First-principles data

BCuTi (Cmcm, no. 63) was studied in r2SCAN, where its imaginary part of the interband dielectric function at 3 eV equals 17 and its imaginary part of the interband dielectric function at 5 eV equals 9.3.

Within r2SCAN, Al8Cr4Y (I4/mmm, no. 139) is found to have a mean-field ordering temperature of 2820 K, a Curie–Weiss temperature of -1570 K and a magnon energy bandwidth of 603 meV.

B2 iron rhodium (Pm-3m, no. 221) was studied in r2SCAN, where its mean linear expansion coefficient α at 1000 K equals 9.7 ×10⁻⁶ K⁻¹ and its mean linear expansion coefficient α at 1300 K equals 9.8 ×10⁻⁶ K⁻¹.

Within r2SCAN+U, CmTiO3 (Pnma, no. 62) is found to have a formation energy per atom of -3.5 eV per atom.

Within r2SCAN, Zn2Sn2As3N (C2) (at 600 K) is found to have an a-axis lattice thermal conductivity of a single 100 nm grain of 2.6 W/m·K, a κ_L along b in a single 100 nm grain of 2.8 W/m·K and an intragrain lattice thermal conductivity along c for a grain size of 100 nm of 2.7 W/m·K.

BFe3O6 (Pnma, no. 62) was studied in HSE06, where its calculated direct gap E_g^dir equals 3.14 eV.

GeBi2Te4 (R-3m) (+2% biaxial strain in the (10-10) plane) was studied in DSH, where its calculated E_g^dir equals 1.005 eV. Measurements on unstrained GeBi2Te4 (R-3m) find a band gap of 0.18 eV.

Within r2SCAN+rVV10, BrORb3 (Pnma, no. 62) is found to have an energy above the ground-state hull of 0.0 meV per atom, a cohesive energy per atom of 2.85 eV per atom and a crystal density of 3.79 g/cm3.

Within r2SCAN+rVV10, glassy HfO0.82N0.79 (remark: a learned potential made the glass) is found to have a harmonic vibrational heat capacity per unit mass at 500 K of 0.286 J/g·K and a harmonic vibrational heat capacity per unit mass at 600 K of 0.296 J/g·K.

The point defect V_Ca in α-calcium silicon nitride (on the 8c site with fractional coordinates (0.24, 0.51, 0.57)) was studied in r2SCAN with HSE06 band edges, where its emission linewidth at room temperature for electron capture by the -1 charge state equals 0.63 eV.

The (010) surface of Na2PtS2 (Immm, no. 71) (d_slab = 6.6 Å) was studied in HSE06, where its calculated E_g^dir equals 2.960 eV.

Within r2SCAN+rVV10, Cs2PaU2S6 (C2/m) is found to have an electron DOS effective mass of 0.79 m0, an effective DOS N_c (T = 300 K) of 1.8e+19 per cm³, an energy distance to the next-lowest conduction band with the same spin orientation of 0.18 eV, a ΔE from CBM to opposite-spin CBM of 0.44 eV, an effective mass (holes) of 13 m0 and a hole density-of-states effective mass of 11 m0.

Within r2SCAN, Ru3Sc2Si4 (C2/c, no. 15) is found to have a ⟨q_Bader⟩(Sc) of 1.58 e, a ⟨q_Bader⟩(Ru) of -1.10 e and a ⟨q_Bader⟩(Si) of 0.03 e.

AcCl4La3O4 (Pmm2, no. 25) was studied in r2SCAN, where its energy above the ground-state hull equals 3 meV per atom, its cohesive energy per atom equals 6.17 eV per atom, its crystal density equals 5.84 g/cm3 and its formation energy with SOC equals -3.509 eV per atom.

Ge3MoSr3V2 (Pmma, no. 51) was studied in r2SCAN, where its volume equals 24 A^3/atom.

Within OFR2, the (110) surface of Li8Pb3 (C2/m, no. 12) (d_slab = 8.1 Å) is found to have a N(E) within ~0.2 eV of E_F of 0.447 states/eV per atom.

AsNbZr (Pmmn, no. 59) was studied in r2SCAN, where its L* value equals 78, its CIELAB red-green coordinate a* equals -2, its CIE 1976 b* coordinate equals 1 and its CIELAB chroma equals 2.

As2GeSb2SiZn2 (C2, no. 5) was studied in HSE06, where its electron band mass equals 0.15 m0.

Ga7N8Sc (Cm, no. 8) was studied in r2SCAN shifted to the HSE06 gap, where its optical absorption edge at 1 μm⁻¹ (direct transitions only) equals 3.41 eV, its calculated blueshift of the absorption onset from the bandgap equals 0.02 eV, its optical absorption edge at 10 μm⁻¹ (direct transitions only) equals 4.32 eV, its direct contribution to the absorption coefficient at 589 nm equals 0.00 per μm and its ideal solar cell efficiency for a 0.5 μm thick absorber with direct absorption only equals 1.7 %.

AsSYZn (R-3m, no. 166) was studied in r2SCAN, where its bulk modulus divided by modulus of rigidity equals 2.77, its v_l equals 4.57 km/s, its transverse sound velocity equals 2.26 km/s, its Debye-averaged speed of sound equals 2.54 km/s, its θ_Debye equals 269 K and its theoretical minimum κ_L equals 0.64 W/m·K.

Within LDA, AgCa2In (P4/mmm, no. 123) (remark: doubtful) is found to have a mean Fermi speed of 4.865 10⁵ m/s.

Ge2Sc7Te2 (Imm2, no. 44) was studied in r2SCAN, where its ρλ along the worst axis equals 80.4 ×10⁻¹⁶ Ω m².

Fe2NV4 (Fd-3m, no. 227) was studied in r2SCAN, where its K_0 equals 199 GPa.

Within r2SCAN+rVV10, CsTl2ZnCl5 (I4/mcm) is found to have a calculated direct gap E_g^dir of 3.81 eV and a calculated band-gap energy (incl. SOC) of 3.54 eV.